r²SCAN predicts that the (101) facet of tetragonal Ba5Ga2In [I4/mcm] (terminated by Ga over Ba) has a workfunction of 2.5 eV.
r2SCAN + SOC predicts that orthorhombic Co2Hf2Ni [Immm] has an orbital contribution to the Hf magnetic moment with spins oriented along the a axis of -0.005 μB, an orbital contribution to the Co magnetic moment with spins oriented along the a axis of 0.038 μB, an orbital contribution to the Ni magnetic moment with spins oriented along the a axis of 0.026 μB, an orbital magnetic moment of hafnium with spins along c of 0.001 μB, an orbital magnetic moment of cobalt with spins along c of 0.038 μB and an orbital magnetic moment of nickel with spins along c of 0.027 μB.
r2SCAN shifted to the HSE06 gap gives NiCm6Si2S14 [P3] an energy at which direct absorption first reaches 1 per micrometre of 3.00 eV, a theoretical onset energy in excess of the band gap Eg of 0.09 eV, an energy at which direct absorption first reaches 10 per micrometre of 3.74 eV, a direct-transition absorption coefficient α(589 nm) of 0.00 per μm and an ideal solar conversion efficiency of a 0.5 micron thick PV cell without phonon-assisted absorption of 4.3 %.
HSE06 + SOC gives holes in orthorhombic SnTe [Pnma] a max. power factor/τ (T = 300 K) of 5.0 ×10¹⁰ W/(m K² s), a max. power factor/τ (T = 600 K) of 14 ×10¹⁰ W/(m K² s) and a max. power factor/τ (T = 900 K) of 23 ×10¹⁰ W/(m K² s).
B3LYP gives tetragonal C2Ca [I4/mmm] (+4.5% equibiaxial strain in (001)) a theoretical bandgap energy of 3.5 eV.
r2SCAN+U predicts that monoclinic CuO3Ti [Cc] has a shear modulus of elasticity of 63 GPa and a Young's modulus (Y) of 167 GPa.
r²SCAN predicts that scheelite-type BaMoO4 has a shear modulus of elasticity of 26 GPa and a Young's modulus (Y) of 68 GPa.
r²SCAN gives orthorhombic CaSn3Sr [Cmcm] a wavelength of the dip in reflectivity of 560 nm and a reflectance at the local minimum of the reflection spectrum of 42 %.
r²SCAN predicts that K interstitial migration in AlN (q = +1) (remark: r2SCAN's barrier changed by +0.34 eV from the smaller supercell to the larger, so it may not be converged in the cell's size) has a migration barrier within the (0 0 1) plane of 0.97 eV and an upper limit on E_mig for 3D diffusion of 2.75 eV.
r2SCAN+rVV10 shifted to the HSE06 gap predicts that rhombohedral At2Lu2Sn [R-3m] has a no(589 nm) of 1.81 and a refractive index n in the crystallographic c direction at λ = 589 nm of 3.54.
GGA-PBEsol gives trigonal AgAuIn2Pd2 [P3m1] (+1% equibiaxial strain in (0001)) (remark: doubtful) an elastic strain energy of 2.852 meV per atom.
GGA-PBEsol gives rhombohedral K2NbO6Ta [R3m] ((2+2) SL) a threshold energy for strong absorption (10 per micrometer) of 2.878 eV, a reflectance at 589 nm of 20.58 %, a n at 589 nm of 2.661, a k at 589 nm of 0.000, a n at 193 nm of 1.065 and a k at 193 nm of 0.740. When KTa0.5Nb0.5O3 (alloy) is measured, the refractive index is 2.275 (film, at 488 nm).
PET-OMat-S (machine-learned potential) predicts that Hf4Ti2PdSb [Pm] has a volume of 20 A^3/atom.
r2SCAN+D3(BJ)-ATM predicts that rhombohedral As2In5NP2 [R3m] (at 1 GPa) has a volume of 24 A^3/atom.
r2SCAN + SOC gives Cs2SrCaAs2 [P-4m2] a magnitude of the valence-band spin splitting of 6 meV, a valence-band spin-splitting constant of 0.06 eV Å and a spin splitting of the conduction band of 0.00 meV.
r²SCAN predicts that tetragonal KO2SU [P4mm] has a total magnetic moment per atom of 0.0 μ_B/atom.
r2SCAN+rVV10 predicts that trigonal TiSe2 (0001) grown on orthorhombic ZnO2H2 (010) has a minimum atom–atom distance between film and substrate of 2.64 angstrom and an interfacial dipole of -0.572 eV.
WC gives Ba2HfFeO6 [Fm-3m] a total magnetic moment per atom of 0.2 μ_B/atom.
r2SCAN+U predicts that the (100) facet of orthorhombic AgFeO6Se2 [Pna21] (terminated by O over O, Se, O and Ag, from the bulk band edges) has an E_vac − E_VBM of 9.0 eV.
r²SCAN gives monoclinic Au4Ge2Sr [C2/m] an elastic tensor component C11 of 108 GPa, an elastic tensor component C12 of 79.9 GPa, an elastic tensor component C13 of 73.8 GPa, an elastic tensor component C22 of 84.9 GPa, an elastic tensor component C23 of 58.7 GPa and an elastic tensor component C33 of 109 GPa.
r²SCAN gives TaVSi [P-62m] a Js of 0.33 T and a spin polarization ratio at the Fermi level of -24 %.
r²SCAN predicts that hexagonal La2Si3Zn6 [P-62m] has a 450 nm reflectance of 57 %, a 550 nm reflectance of 61 %, a 633 nm reflectance of 57 % and a 650 nm reflectance of 57 %.
HSE predicts that the Mg-Mg pair (Mg_Hf–Mg_Hf) in monoclinic HfO2 [P21/c] (remark: the host may rearrange around Mg_Hf–Mg_Hf(0)) has a net spin moment at charge 0 of 0 μB.
r2SCAN+rVV10 with HSE06 band edges gives a trigonal SnS2 (0001)/cubic GaN (110) heterostructure, coincidence cell 2 a valence band offset ΔEv (positive if lower in GaN) of -1.01 eV and a conduction band offset ΔEc (positive if lower in GaN) of -1.73 eV.